Ba₅Mn₃Ru₂O₁₅ in R3̄m, #166 was studied in r2SCAN+U, where its calculated density equals 6.39 g/cm^3.

Within DFT (r2SCAN), VRu₃Ir₃ in P6₃/m, #176 is found to have a calculated density of 16.14 g/cm^3, an E_compound − E_competing phases of 34 meV per atom, a cohesive energy Ec of 6.70 eV per atom and an electronic density of states at the Fermi level N(EF) of 0.50 per eV per atom.